DFT results

When ZnAgPt2 (P4/mmm) is calculated with rMS-RPBEl, the atomic volume is 15.0 Å³/atom.